Calculated properties

Q: What does DFT-r2SCAN give for CaTi₂O₂(PO₄)₂ (Fdd2, no. 43)?
A: The stiffness coefficient c44 is 65.9 GPa, the stiffness coefficient c55 is 95.1 GPa and the stiffness coefficient c66 is 76.9 GPa.

Task: estimate the DFT-HSE06 result for Dy₃BeCrS₇ (P6₃, no. 173).
Answer: ion-clamped dielectric constant 6.68, optical refractive index 2.59, birefringence 0.090, R (below Eg) 0.195 and electronic part of the polarisability (αel) 37.1 Å³ per formula unit

Q: What does r²SCAN+rVV10 give for rock-salt HgPo?
A: The shear elastic modulus is 17 GPa and the Young modulus is 46 GPa.

Task: estimate the DFT-r2SCAN result for Sr₂Pt₇ZnP₃ (I4̄m2, no. 119).
Answer: Vzz at the Sr nucleus 1.98 ×10²¹ V/m², EFG asymmetry (Sr) 0.23, Sr quadrupolar coupling constant CQ (absolute value) 14.6 MHz, frequency of the uppermost Sr NQR line 2.42 MHz, Vzz at the Zn nucleus -0.13 ×10²¹ V/m² and EFG asymmetry (Zn) 0.00